First-principles data

Compound & System & Method & Remark & Result \\
\hline
a-InO (atomic ratio In:O = 40:60) & Ca_In & HSE06 & this method missed its lab check; a learned potential made the glass; only 2 of 6 sites gave a value & trap level σ over sites (vertical transition -1 → 0, energies from Ev) 0.02 eV \\
a-LaSiO (atomic ratio La:Si:O = 18.2:18.2:63.6) & Yb_La & HSE06 & this method missed its lab check; a learned potential made the glass & trap level σ over sites (vertical transition 0 → -1, energies from Ev) 0.26 eV; trap level σ over sites (vertical transition -1 → 0, energies from Ev) 0.31 eV \\
a-InGaZnO (atomic ratio In:Ga:Zn:O = 14.3:14.3:14.3:57.1) & W_In & HSE06 & this method missed its lab check; a learned potential made the glass & trap level σ over sites (vertical transition +2 → +3, energies from Ev) 0.17 eV; trap level σ over sites (vertical transition +1 → +2, energies from Ev) 0.13 eV \\
a-AlO (atomic ratio Al:O = 40:60) & Fe_Al & HSE06 & this method missed its lab check; a learned potential made the glass & trap level σ over sites (vertical transition +1 → 0, energies from Ev) 0.29 eV; trap level σ over sites (vertical transition 0 → -1, energies from Ev) 0.31 eV; trap level σ over sites (vertical transition -1 → 0, energies from Ev) 0.35 eV; trap level σ over sites (vertical transition -2 → -1, energies from Ev) 0.60 eV \\
a-SrTiO (atomic ratio Sr:Ti:O = 20:20:60) & F_O & HSE06 & this method missed its lab check; a learned potential made the glass & trap level σ over sites (vertical transition 0 → +1, energies from Ev) 0.18 eV \\
a-LaAlO (atomic ratio La:Al:O = 20:20:60) & P_Al & HSE06 & this method missed its lab check; a learned potential made the glass; only 2 of 6 sites gave a value & trap level σ over sites (vertical transition +1 → +2, energies from Ev) 0.29 eV; trap level σ over sites (vertical transition +1 → 0, energies from Ev) 0.35 eV \\
amorphous Al3O3N & interstitial Al & HSE06 & this method missed its lab check in oxides; a learned potential made the glass & trap level σ over sites (vertical transition +2 → +3, energies from Ev) 1.16 eV; trap level σ over sites (vertical transition +1 → +2, energies from Ev) 0.85 eV \\
a-ZrO (atomic ratio Zr:O = 33.3:66.7) & Re_Zr & HSE06 & this method missed its lab check; a learned potential made the glass & trap level σ over sites (vertical transition +3 → +2, energies from Ev) 0.20 eV; trap level σ over sites (vertical transition +2 → +3, energies from Ev) 0.19 eV; trap level σ over sites (vertical transition +2 → +1, energies from Ev) 0.24 eV; trap level σ over sites (vertical transition +1 → +2, energies from Ev) 0.13 eV; trap level σ over sites (vertical transition +1 → 0, energies from Ev) 0.28 eV; trap level σ over sites (vertical transition 0 → +1, energies from Ev) 0.17 eV \\